Calculated properties

| formula | space group | system | method | remark | result |
|---|---|---|---|---|---|
| Ti₂Rh₂SbAs | Pm | C incorporated on the As sublattice (C_As), 1a position (0.25, 0, 0.24), optimal growth conditions for forming this defect | r2SCAN with HSE06 band edges | further charges may be stable | E_form at the VBM (q = +1) 4.57 eV; E_form at the VBM (q = 0) 4.79 eV; E_form at the VBM (q = -1) 5.00 eV |
| anatase TiO₂ | I4₁/amd | Pt in an interstitial position (Ptᵢ), under the most favorable growth conditions for the defect | r2SCAN with HSE06 band edges | further charges may be stable | E_form at the VBM (q = +5) -6.45 eV; E_form at the VBM (q = +4) -6.01 eV; E_form at the VBM (q = +3) -3.61 eV; E_form at the VBM (q = +2) -2.39 eV |
| InS9 | R-3 | gap: HSE06, wavelength: 589, thickness: 500 | r2SCAN with independent particles and HSE06's gap | - | polarization-dependent absorption edge shift 0.07 eV; α(589 nm) 1.73 per μm; theoretical maximum solar cell efficiency for a film 500 nm thick 23.5 %; high-frequency dielectric constant ε∞ in the independent-particle approximation 6.71 |
| Zr₃NbC₂N₂ | R3̄m | - | r2SCAN | - | electron–phonon coupling constant λ 0.73; proportion of the total e-ph coupling strength λ carried by the three lowest-lying branches 25 %; Tc 9.8 K; Tc^aniso 10 K; McMillan superconducting critical temperature 11 K; superconducting transition temperature from the Allen–Dynes formula 11 K |
| CsHg2MnBr8 | P-1 | - | r2SCAN+U+rVV10 | - | magnetization M 0.3 μB/atom |
| MnPd₃Ni₄ | I4/mmm | - | PET-OMat-S (machine-learned potential) | - | formation energy -0.1 eV/atom |
| La2P3N7 | C2/c | - | r2SCAN | - | shear elastic modulus 92.9 GPa; tensile modulus 235 GPa; Poisson's ratio (μ) 0.27; ρ 5.23 g/cm³; K 165 GPa; elastic anisotropy index Aᵁ 0.85 |
| HfZrV4 | F222 | - | r2SCAN | - | modulus of the V atomic spin moment with SO coupling 1.17 μB |